Calculated properties

Sr₅N₂S₂ (#12); LDA; unit cell volume: 427.0 Å³; number of atoms in the cell: 18
Pt₂TiS₂Se₄ (#8); HSE06+D3; volume of the conventional unit cell (18 atoms): 375.1 Å³
Ga₂InAlP₃As (#44); PBEsol; cell volume: 706.6 Å³; number of atoms in the cell: 32; volume per atom: 22.08 Å³
γ′-gallium selenide; r2SCAN+D3(BJ); conventional cell volume (hexagonal axes, 12 atoms): 294.7 Å³; volume per atom: 24.56 Å³
IrGdSi₃ (#107); r2SCAN; volume of the conventional unit cell: 172.1 Å³; number of atoms in the cell: 10
CrMn2Pd (Fm-3m); PBEsol (remark: doubtful); volume of the unit cell: 210.1 Å³; number of formula units Z: 4; volume per atom: 13.13 Å³
body-centered cubic molybdenum; LDA; unit-cell volume: 30.01 Å³; number of atoms in the cell: 2
AlB2-type niobium diboride; PBE; unit cell volume (3 atoms): 28.13 Å³
CuLa₃ (#62); r2SCAN; cell volume V: 503.8 Å³; number of formula units Z: 4
AlCr₂B₂ MAB phase; r2SCAN; cell volume: 93.90 Å³; number of formula units Z: 2
Cd₃Ca₅O₈ (#166); r2SCAN+rVV10; cell volume (hexagonal axes): 637.9 Å³; number of formula units Z: 3
Pd5PtAg2 (P2/m); HSE06; unit-cell volume (8 atoms): 123.9 Å³
face-centered cubic gold; LDA; volume of the unit cell (4 atoms): 66.67 Å³
SnSi3 (P-3m1); GFN1-xTB (tight binding); unit-cell volume: 193.0 Å³; number of formula units Z: 2; volume per atom: 24.12 Å³
In3P2As (Cm); PBE; volume of the conventional unit cell: 664.8 Å³; number of formula units Z: 4; volume per atom: 27.70 Å³
PbCu8Si3S12 (P1); B3LYP; unit cell volume (Z = 1): 481.2 Å³; volume per atom: 20.05 Å³
Sc₃GaO₆ (#146); PET-OMat-S (machine-learned potential); unit cell volume (hexagonal axes): 344.7 Å³; number of atoms in the cell: 30; volume per atom: 11.49 Å³
Ba (Im-3m); HSEsol; cell volume V (2 atoms): 126.1 Å³
GaB₅As₆ (#25); r2SCAN+D3(BJ); unit cell volume (Z = 1): 178.0 Å³
Fe₂GdSrO₅ (#26); PBE+U; conventional cell volume (Z = 2): 242.1 Å³; volume per atom: 13.45 Å³
TaCs₃S₂Po₂ (#42); PBEsol; unit cell volume (32 atoms): 1391 Å³
Ni2Nb2Si3Ge (P4mm); WC; cell volume: 109.0 Å³; number of formula units Z: 1; volume per atom: 13.63 Å³
Sc5GaAs6 (P4/mmm); TPSS; conventional cell volume: 246.8 Å³; number of atoms in the cell: 12; volume per atom: 20.57 Å³
ZrHfS₃ (#12); MACE-MPA-0 (machine-learned potential); unit cell volume (Z = 4): 401.5 Å³